- MoReS3Se [No. 156], at a pressure of 4 GPa: rev-vdW-DF2 degree of spin polarisation around EF 7.02 %, largest single-site spin moment (m_max) 0.212 Bohr magnetons
- CaV2O4 [Cmcm], Ti substituting for V, 1 in 12: GGA-PBEsol (remark: doubtful: the cells may be in different spin or electronic states, so their differences needn't come from the stated change) degree of spin polarisation around EF 15.61 %, total spin moment per cell 6.607 Bohr magnetons, largest single-site spin moment (m_max) 1.339 Bohr magnetons
- RbCuAlF6 [No. 149]: r²SCAN degree of spin polarisation around EF -100 %, largest single-site spin moment (m_max) 0.776 Bohr magnetons